Calculated properties

RhPd14In intermetallic (No. 38) / DFT (r2SCAN) / local magnetic moment on Rh 1.04 μB
Fe3RhPt6 intermetallic (No. 11) / DFT (r2SCAN) / local magnetic moment on Rh 1.04 μB
Ba2ZnAl2 intermetallic (No. 71) / DFT (r2SCAN) / local magnetic moment on Ba 0.08 μB / local magnetic moment on Al 0.04 μB
FePd3Cu2 (P4/mmm) / DFT (r2SCAN) / local magnetic moment on Fe 3.46 μB
actinium silver fluoride (AcAg2F6) (No. 12) / DFT (r2SCAN) / local magnetic moment on Ag 0.31 μB
CoIr3 intermetallic (No. 59) / DFT (r2SCAN) / local magnetic moment on Co 2.09 μB
rubidium strontium plutonium oxide (Rb3Sr2PuO6) (No. 12) / r2SCAN+U / local magnetic moment on Pu 2.83 μB
Ba6IrF (R-3) / DFT (r2SCAN) / local magnetic moment on Ir 0.12 μB